Simulation summary

the study of adsorption in HSE06+D4 (starting from r2SCAN's structures) predicts that the (110) surface of Al2SbAs (I-42d) (slab: large) has an oxygen adsorption energy E_ads at the HSE06-D4 level of 0.09 eV, a sulfur adsorption energy E_ads at the HSE06-D4 level of -0.70 eV and an E_ads(O) − E_ads(S) (HSE06+D4) of 0.787 eV.
the study of adsorption in HSE06+D4 (starting from r2SCAN's structures) gives the (110) surface of Sc2RhIn (P4/mmm) an oxygen adsorption energy E_ads at the HSE06-D4 level of -2.739 eV.